Task: estimate the r2SCAN result for LaCoRhGe2 (space group I-4m2).
Answer: net moment 0.00 μB/formula unit

Q: What does r2SCAN+rVV10 give for intermetallic Ni₂PtPd (space group P4/mmm)?
A: The total magnetic moment per formula unit is 2.49 μB.

Q: What does PBE give for intermetallic LuCo₄Ni (space group P-6m2) (remark: another spin order may be lower)?
A: The total spin moment is 5.95 μB/formula unit.

Task: estimate the PBE result for intermetallic V₆Pd₇Zn₈Al₈ (space group Fm-3m).
Answer: total spin moment 0.03 μB per formula unit